First-principles data

CaMgSe2 (space group R-3m, #166), Se vacancy / r2SCAN with HSE06 band edges (remark: further charges may be stable) / E_ZPL (hole capture, initial charge +1) 1.69 eV / Franck-Condon shift dFC for capture of a hole by a center of charge +1 0.75 eV / average vibrational quantum for hole capture by a center of charge +1 26 meV / lower bound on the electron–phonon coupling strength (Huang–Rhys S) for hole capture at defect charge +1 29.0 / classical barrier ΔEb for non-radiative hole capture in the +1 charge state 0.30 eV / luminescence band maximum for radiative capture of a hole by the defect with charge +1 0.95 eV
ordered Hf0.5Ti0.5O2 (space group P-1, #2), N replacing O, 2i position, fractional coordinates 0.22, 0.08, 0.88 / r2SCAN with HSE06 band edges (remark: further charges may be stable) / ZPL (e⁻ capture at q = 0) 2.75 eV
MgMoO4·H2O (space group P-1, #2), Ce replacing Mg / r2SCAN with HSE06 band edges (remark: further charges may be stable) / ZPL (e⁻ capture at q = +2) 3.33 eV / Franck-Condon shift dFC for capture of an electron by a center of charge +2 0.89 eV / average phonon energy for electron capture in charge state +2 85 meV / lower limit on the Huang–Rhys factor for electron capture by a center of charge +2 10.5 / emission maximum assuming radiative electron capture by a center of charge +2 2.44 eV
Ca2(Se2O5)(SeO3) (space group P-1), Na on Ca's site, site 2i at 0.21 0.34 0.04 / r2SCAN with HSE06 band edges / ZPL (e⁻ capture at q = 0) 3.52 eV / Franck-Condon shift dFC for capture of an electron by a center of charge 0 1.26 eV / average phonon energy for electron capture in charge state 0 59 meV / lower limit on the Huang–Rhys factor for electron capture by a center of charge 0 21.3 / classical activation energy for non-radiative electron capture by a centre of charge 0 1.02 eV / emission maximum assuming radiative electron capture by a center of charge 0 2.27 eV
ordered Sb2Se1.5S1.5 (space group P2_1/m, #11), Se vacancy, 2e site (0.82, 0.25, 0.71) / r2SCAN+rVV10 with HSE06 band edges (remark: further charges may be stable) / ZPL (e⁻ capture at q = +1) 0.80 eV / Franck-Condon shift dFC for capture of an electron by a center of charge +1 0.75 eV / average phonon energy for electron capture in charge state +1 11 meV / lower limit on the Huang–Rhys factor for electron capture by a center of charge +1 70.1 / classical activation energy for non-radiative electron capture by a centre of charge +1 0.00 eV
TbErAg2Se4 (space group Cmm2, #35), Se vacancy, 4e site (0, 0.3, 0.28) / r2SCAN with HSE06 band edges (remark: further charges may be stable) / E_ZPL (hole capture, initial charge +1) 1.04 eV / Franck-Condon shift dFC for capture of a hole by a center of charge +1 0.65 eV / average vibrational quantum for hole capture by a center of charge +1 11 meV / lower bound on the electron–phonon coupling strength (Huang–Rhys S) for hole capture at defect charge +1 61.2 / classical barrier ΔEb for non-radiative hole capture in the +1 charge state 0.06 eV
Cu2CdGeSe2S2 (space group Fmm2, #42), Ni replacing Cu / r2SCAN with HSE06 band edges / E_ZPL (hole capture, initial charge 0) 0.69 eV / Franck-Condon shift dFC for capture of a hole by a center of charge 0 0.10 eV / luminescence band maximum for radiative capture of a hole by the defect with charge 0 0.59 eV / spectral width of the emission at T = 300 K (h⁺ capture, initial q = 0) 0.17 eV
M-fergusonite lutetium orthoniobate, O vacancy, 8f site at (0.25, 0.03, 0.79) / r2SCAN with HSE06 band edges / E_ZPL (hole capture, initial charge +1) 3.35 eV / Franck-Condon shift dFC for capture of a hole by a center of charge +1 1.17 eV / average vibrational quantum for hole capture by a center of charge +1 49 meV / lower bound on the electron–phonon coupling strength (Huang–Rhys S) for hole capture at defect charge +1 24.0 / luminescence band maximum for radiative capture of a hole by the defect with charge +1 2.18 eV